First-principles data

We ran GGA-PBEsol on orthorhombic W5Mo intermetallic (Cmmm, orthorhombic) and found that its density of states within about 0.4 eV of the Fermi level is 0.516 states/eV per atom. We ran GGA-PBEsol on HfTiZr2Ta4Ge4 (P4mm) and found that its density of states within about 0.4 eV of the Fermi level is 0.529 states/eV per atom. When orthorhombic CaCoIn intermetallic (Pnma, orthorhombic) (external pressure of 0.5 GPa) is calculated with r2SCAN meta-GGA, the density of states within about 0.4 eV of the Fermi level is 0.976 states/eV per atom. When cubic TaFeCoGa intermetallic (F-43m, cubic) is calculated with MS2, the density of states within about 0.4 eV of the Fermi level is 0.433 states/eV per atom, the spin polarisation near the Fermi level is 94.14 % and the largest spin moment on one atom is 0.804 μB. When BaPdNiZn (R3m) is calculated with GGA-PBEsol, the density of states within about 0.4 eV of the Fermi level is 0.550 states/eV per atom. When a molybdenum substitutional on manganese (Mo_Mn) in cubic TiW2Mn intermetallic (F-43m, cubic) (1 out of 8) is calculated with optB88-vdW, the density of states within about 0.4 eV of the Fermi level is 0.702 states/eV per atom. When a tungsten substitutional on lanthanum (W_La) in orthorhombic lanthanum copper oxide (La2Cu2O5) (Pbam, orthorhombic) (1 out of 8) is calculated with GGA-PBEsol, the density of states within about 0.4 eV of the Fermi level is 0.207 states/eV per atom. When monoclinic BaSrCdLaTe4 (P2/m, monoclinic) is calculated with r2SCAN+SOC (remark: doubtful: the average over energy may be far from the value at the Fermi level itself, and can even change the other way), the density of states within about 0.4 eV of the Fermi level is 0.452 states/eV per atom. We ran BLYP on monoclinic Lu3ZrRu4 intermetallic (C2/m, monoclinic) and found that its density of states within about 0.4 eV of the Fermi level is 0.735 states/eV per atom. When monoclinic Au3Ni4 intermetallic (C2/m, monoclinic) (spin-paired calculation) is calculated with GGA-PBEsol, the density of states within about 0.4 eV of the Fermi level is 1.924 states/eV per atom and the energy relative to the ferromagnetic start is 11.03 meV per Ni atom. We ran GGA-PBEsol on orthorhombic vanadium titanium oxide (V2TiO5) (Cmcm, orthorhombic) and found that its density of states within about 0.4 eV of the Fermi level is 0.676 states/eV per atom, its spin polarisation near the Fermi level is 91.45 % and its largest spin moment on one atom is 1.440 μB. When tetragonal Mn2CuAl2Ga intermetallic (I4/mmm, tetragonal) is calculated with GGA-PBEsol, the density of states within about 0.4 eV of the Fermi level is 0.455 states/eV per atom and the largest spin moment on one atom is 2.272 μB.